Calculated properties

[r²SCAN+U] CsV₄Se₈O₂₄Cl (I4, tetragonal): energy of formation = -1.46 eV/atom
[r²SCAN] Gd₃Sc₅O₁₂ (Ia3̄d, cubic): energy of formation = -3.72 eV/atom